Compound & Space group & Theory & Remark & Result \\
\hline
MnMoF$_{5}$ & C2/c & r2SCAN+U & - & unit cell volume (Z = 4) 406.6 Å³ \\
MoSSe & P-6m2 & GFN1-xTB (tight binding) & doubtful: it relaxed to a cell whose proportions differ from the given one's by over 8% & volume of the unit cell 113.9 Å³; number of atoms in the cell 6 \\
ordered Ti$_{0.2}$Zr$_{0.8}$ & R-3m & DFT (PBEsol) & - & volume of the conventional unit cell (hexagonal axes) 311.8 Å³; number of atoms in the cell 15 \\
In6As2Sb3P & Cm & DFT (PBE) & - & cell volume 642.4 Å³; number of atoms in the cell 24; volume per atom 26.77 Å³ \\